Formula & Space group & Functional & Average energy of a set of vacancies [eV] \\
\hline
ordered HfGe$_{0.5}$Si$_{1.5}$ & C222$_1$ & r2SCAN & 2.33 \\
BaPt$_3$Cu$_2$ & P6/mmm & LDA & 1.66 \\
MnGa$_2$ & P4/mmm & r2SCAN & 1.41 \\
Fe3Ga2 & R-3m & r2SCAN & 1.81 \\